Calculated properties

- BCl$_{12}$Sc$_7$ (#146): HSE theoretical band gap 0.93 eV
- Li$_2$Mo$_2$O$_{10}$U (#2), hole transport: HSE06 + spin-orbit coupling (remark: The holes are so heavy that they may hop rather than move in bands, which the calculation assumes) Seebeck coefficient at 300 K (doping 1e+18 per cm³) 792 μV/K, Seebeck coefficient at 300 K (doping 1e+19 per cm³) 593 μV/K, Seebeck coefficient at 300 K (doping 1e+20 per cm³) 394 μV/K, Seebeck coefficient at 300 K (doping 1e+21 per cm³) 188 μV/K
- CaNi3SiGe3O12 (R-3): GGA-PBEsol (remark: doubtful: the cell isn't fully relaxed) volume 9.2 Å³/atom
- Pd$_5$YZn$_2$ (#139): r²SCAN net moment 0.00 μB/atom
- WFe14Al (P4/mmm): r²SCAN nearest neighbours (Fe–Fe) 2.48 Å, nearest neighbours (Fe–Al) 2.52 Å, nearest neighbours (W–Fe) 2.52 Å
- AsGdS (#62): r²SCAN quadrupole coupling size (As) 227 MHz, highest NQR line (As) 115 MHz, field gradient Vzz (S) -2.39 ×10²¹ V/m², field gradient's asymmetry (S) 0.21, quadrupole coupling size (S) 4.01 MHz, highest NQR line (S) 2.02 MHz
- C10H15N3O4 (Pc): HSE theoretical least direct gap 2.83 eV, theoretical band gap with spin-orbit coupling 2.61 eV
- α-Na$_2$O$_5$Si$_2$: r2SCAN shifted to the HSE06 gap refractive index at long wavelengths 1.49, electronic permittivity 2.22, refractive index at 589 nm 1.50, birefringence at long wavelengths 0.008, birefringence at 589 nm 0.008, Abbe number 73; vs experiment: refractive index 1.5 (orthorhombic, at 589 nm, lower of two listed indices)
- ZnBe2Te3 (Cc): r²SCAN lattice thermal conductivity in its best direction at 300 K by the Boltzmann equation in r2SCAN 18.68 W/(m K)
- FeGa$_3$Ni$_{12}$ (#123): r2SCAN + spin-orbit coupling spin magnetisation 0.54 T
- HfRh$_6$Y$_5$ (#71): r²SCAN reflectance (450 nm) 32 %, reflectance (550 nm) 43 %, reflectance (633 nm) 52 %, reflectance (650 nm) 54 %
- amorphous Si$_{0.611}$C$_{0.389}$:H (10 at.% H, density 2.130 g/cm³): r2SCAN+rVV10 (remark: a learned potential made the glass) harmonic heat capacity (100 K) 0.215 J/(g K), harmonic heat capacity (150 K) 0.390 J/(g K), harmonic heat capacity (200 K) 0.546 J/(g K), harmonic heat capacity (250 K) 0.675 J/(g K), harmonic heat capacity (300 K) 0.778 J/(g K), harmonic heat capacity (400 K) 0.923 J/(g K)
- CrMg$_6$O$_8$Zn (#123): r2SCAN+U largest spin moment within a sphere 3.20 μB
- YSc5Sb6 (C2/m): r2SCAN+rVV10 electrons per atom (filled shells, Y 4d) 2.1, electrons per atom (filled shells, Sc 3d) 1.8, band centre from the Fermi level (filled shells, Sc 3d) -2.16 eV, electrons per atom (filled shells, Sb 5s) 1.6, band centre from the Fermi level (filled shells, Sb 5s) -9.31 eV, electrons per atom (filled shells, Sb 5p) 4.0
- Na$_4$SmTe$_8$Tm$_3$ (#166): r2SCAN+rVV10 electron density of states mass 1.1 m_e, effective density of conduction states at 300 K 3e+19 per cm³, distance to the next conduction band 0.00 eV, hole mass 0.51 m_e, hole density of states mass 1.1 m_e, effective density of valence states at 300 K 2.7e+19 per cm³
- AsMo$_2$P (#44): r²SCAN reflectance (450 nm) 52 %, reflectance (550 nm) 51 %, reflectance (633 nm) 51 %, reflectance (650 nm) 50 %
- Rb$_3$S$_6$Sn$_2$U (#12): r2SCAN+rVV10 electrons per atom (filled shells, Rb 4p) 6.0, band centre from the valence band top (filled shells, Rb 4p) -11.19 eV, electrons per atom (filled shells, U 6d) 2.7, electrons per atom (filled shells, U 5f) 2.8, band centre from the valence band top (filled shells, U 5f) -1.11 eV, electrons per atom (filled shells, Sn 5s) 1.9
- O$_4$Pd$_3$Sr (#223), hole transport: r2SCAN + spin-orbit coupling (remark: The undoped crystal's own electrons and holes change the coefficient by 10 μV/K or more up to 10²⁰ per cm³ at 300 K, up to 10²¹ at 600 K and up to 10²¹ at 900 K, and the second set's often at heavier doping and lower temperature too. Those values, of which some even have their sign reversed, hang on the overlap, and on giving electrons and holes the same relaxation time. r2SCAN can close a real gap) highest power factor over relaxation time (300 K) 18 ×10¹⁰ W/(m K² s), highest power factor over relaxation time (600 K) 30 ×10¹⁰ W/(m K² s), highest power factor over relaxation time (900 K) 27 ×10¹⁰ W/(m K² s)
- HfS$_4$Sr$_2$ (#55): r2SCAN+rVV10 energy of formation -2.20 eV/atom
- Ge3As2Te6 (R-3m): r2SCAN+rVV10 volume 27.1 Å³/atom
- K2PuCl6 (C2/m): r2SCAN+U mean Bader basin volume (K) 23.5 Å³, mean Bader basin volume (Pu) 17.7 Å³, mean Bader basin volume (Cl) 35.6 Å³
- Sc on GaP(001): r²SCAN interface energy -2.97 J/m²
- Nb$_2$NiSi$_2$ (#127): r2SCAN+rVV10 volume 14.2 Å³/atom
- pyrite-type GeN2 (Pa-3), +1.5% biaxial strain in the (001) plane, other dimensions held: GGA-PBEsol lowest optical phonon at the zone centre (negative if imaginary) 208.4 cm⁻¹, mean electronic relative permittivity 7.823, long-wavelength refractive index (mean over directions) 2.797
- Ga$_2$MnS$_4$ (#111): r²SCAN quadrupole coupling size (Ga) 2.15 MHz, highest NQR line (Ga) 1.20 MHz, field gradient Vzz (S) -10.8 ×10²¹ V/m², field gradient's asymmetry (S) 0.61, quadrupole coupling size (S) 18.2 MHz, highest NQR line (S) 9.65 MHz
- Hf3Te4 (C2/m): r2SCAN+rVV10 wavelength (dip in reflectance) 630 nm, reflectance (dip in reflectance) 28 %
- C$_3$Cr$_5$Ga$_2$ (#166): GGA-PBEsol volume 10.3 Å³/atom
- Sm2Ge2O7 (Fd-3m): HSE (remark: 4f levels left out) theoretical band gap 4.73 eV
- C$_{12}$H$_{18}$Br$_4$ (#9): r2SCAN+rVV10 shifted to the HSE06 gap onset of direct absorption at 1 per μm 5.37 eV, theoretical onset above band gap 0.02 eV, onset of direct absorption at 10 per μm 5.92 eV, direct absorption at 589 nm 0.00 per μm, efficiency of an ideal solar cell 0.5 μm thick by direct absorption 0.0 %
- Sc$_3$Y$_{13}$ (#38): r²SCAN shear modulus 28.5 GPa, Young's modulus 70.1 GPa, Poisson ratio 0.23, density 4.18 g/cm³, hydrostatic bulk modulus 42.9 GPa, universal anisotropy index 0.06
- defect chalcopyrite Ga$_2$Te$_4$Zn (#82): r2SCAN+rVV10 shear modulus 23 GPa, Young's modulus 58 GPa
- Al$_2$AmO$_8$Si$_2$ (#165): r²SCAN mean Bader basin volume (Al) 3.5 Å³, mean Bader basin volume (Am) 22.6 Å³, mean Bader basin volume (Si) 2.8 Å³, mean Bader basin volume (O) 17.4 Å³